{"formula": "MgNi2O4", "sg": "Cm", "xc": "r²SCAN+U shifted to the HSE06 gap", "refractive index in the long-wavelength limit": 2.54, "ε∞": 6.44, "refractive index n (λ = 589 nm)": 3.01, "optical birefringence (λ → ∞)": 0.152, "double refraction for 589 nm light": 0.247, "energy at which direct absorption first reaches 1 per micrometre [eV]": 1.82}
{"formula": "Cu2LiNdP2", "sg": "P-3m1, no. 164", "xc": "r2SCAN", "bulk modulus B0 [GPa]": 97}
{"formula": "WPd2Ni2", "sg": "C2/m", "xc": "PBEsol", "volume [Å3/atom]": 13.0}
{"formula": "alpha-PbO2-type germanium dioxide", "case": "temperature: 300, bands: hse06, carriers: electrons, doping: 19", "xc": "r²SCAN's bands fitted to HSE06's (with spin-orbit coupling)", "HSE06+SOC band gap of the bands used [eV]": 3.98}
{"formula": "Li4O6PtRu", "sg": "C2, no. 5", "xc": "r2SCAN", "energy separation to the next valence band of the same spin [eV]": 0.56}
{"formula": "AlGe3W2", "sg": "P4mm, no. 99", "xc": "r2SCAN", "ħω_p (intraband, unscreened) [eV]": 3.61, "lowest principal unscreened plasma frequency [eV]": 2.45, "lowest plasmon energy [eV]": 20.52, "solar-weighted absorptance of an optically thick sample [%]": 52, "light transmittance τv of a 10 nm layer [%]": 20, "hyperbolic window width [eV]": 0.00}
{"formula": "ordered Mg0.125Zn0.875S0.125Se0.875", "sg": "P3m1, no. 156", "xc": "PBEsol", "wavenumber of the lowest-lying optical phonon at the Brillouin zone centre (negative if imaginary) [cm⁻¹]": 22.78}
{"formula": "MgScY3", "sg": "C2/m, no. 12", "xc": "r2SCAN", "NN Sc–Sc separation [Å]": 3.27, "first-neighbor distance r(Y–Mg) [Å]": 3.29}
{"formula": "Ni5Pt5Rh2", "sg": "C2/m, no. 12", "xc": "r²SCAN + SOC", "MAE per unit volume [MJ/m³]": 2.55, "MCA energy [meV per magnetic atom]": 0.36, "magnetocrystalline anisotropy field μ₀H_A [T]": 10, "κ (magnetic hardness)": 2.90, "theoretical maximum energy product [kJ/m³]": 76, "spin part of the magnetisation [T]": 0.62}
{"formula": "PuHCl5", "sg": "C2/c", "xc": "r²SCAN+rVV10", "electron effective mass along a direction 18° from [101] [m0]": 4.2, "electron effective mass along a direction 3° from [10−1] [m0]": 7.2, "b-axis electron effective mass [m0]": 14}
{"formula": "Hg3OsSc4", "sg": "P4/mmm, no. 123", "case": "189Os Mössbauer parameters", "xc": "r2SCAN", "Os IS (vs. 189Ir source) [mm/s]": -0.96}
{"formula": "Y2GeI2", "sg": "R-3m", "xc": "r²SCAN+D4", "heat of formation [eV/atom]": -1.45}
{"formula": "FeMgSn2", "sg": "Cmcm, no. 63", "xc": "r2SCAN", "largest on-site spin moment (sphere-integrated) [μB]": 2.29}
{"formula": "ZrCu2P2", "sg": "P-3m1", "case": "(0001) surface", "xc": "r2SCAN", "γ_surf [J/m^2]": 0.72}
{"formula": "Cl6K3Ti", "sg": "P2_1/c, no. 14", "xc": "r²SCAN+U+rVV10", "Nv at 300 K [per cm³]": 5.6e+20, "energy separation to the next valence band of the same spin [eV]": 0.00, "depth of the opposite-spin valence-band top below the VBM [eV]": 1.69}
{"formula": "As2Co2Eu (101) surface", "sg": "I4/mmm, no. 139", "case": "outermost layer half a plane of Eu, subsurface Co", "xc": "r2SCAN", "work function φ [eV]": 3.03}
{"formula": "Al2Mg", "sg": "P4/nmm, no. 129", "xc": "r²SCAN+rVV10", "middle principal plasma frequency normalised by the highest": 1, "planar-surface αs [%]": 11, "visible light transmittance of a film 10 nm thick [%]": 10, "plasmonic quality factor −ε1/ε2 at 633 nm": 1.98, "spectral reflectance at 633 nm [%]": 89, "reflectance contrast between polarisations at 633 nm [points]": 2}
{"formula": "BaO4Rb2Si", "sg": "C2/m, no. 12", "xc": "LDA", "magnetization M [μB/atom]": 0.00}
{"formula": "NiO3V", "sg": "P-1, no. 2", "xc": "r2SCAN", "antiferromagnetic-to-paramagnetic transition temperature [K]": 211, "MFA critical temperature Tc [K]": 309, "Curie-Weiss temperature θCW [K]": -51, "bandwidth of spin-wave excitations [meV]": 219, "maximum spin-wave velocity [km/s]": 25, "experiment": "Néel temperature = 153 K (triclinic distorted corundum), Curie-Weiss temperature = -129.5 K (triclinic distorted ilmenite, dc susceptibility)"}
{"formula": "tantalum disulfide (TaS2)", "sg": "P6_3/mmc, no. 194", "xc": "r²SCAN+rVV10", "exfoliation energy [meV/Å^2]": 14.0, "E_exf per atom [meV/atom]": 45, "exfoliation energy from a more stable stacking [meV/Å^2]": 22.3, "monolayer density of states at the Fermi level [per eV per atom]": 0.57, "Φ_monolayer [eV]": 5.93}
{"formula": "K3In3OsO8", "sg": "R-3m", "xc": "r2SCAN", "CBM effective mass [m0]": 4.40}
{"formula": "AuO2Sr", "sg": "C2/m, no. 12", "case": "T = 600 K", "xc": "r2SCAN", "percentage ratio of third-order to harmonic forces under classical thermal sampling": 26, "percentage contribution of four-phonon processes to the scattering of heat-carrying phonons": 15, "Wigner coherence term as a percentage of total κL": 8}
{"formula": "AuBe2", "sg": "P63/mmc", "xc": "r²SCAN, from the Fermi surface", "average unscreened plasma frequency [eV]": 3.52}
{"formula": "CaPd4Sn6", "sg": "I-42m, no. 121", "xc": "r2SCAN", "volume-normalised absorption cross-section of a small spherical particle in water over 400–700 nm [μm²/μm³]": 17, "volume-normalised absorption cross-section of a small spherical particle in water over 700–1350 nm [μm²/μm³]": 5.2}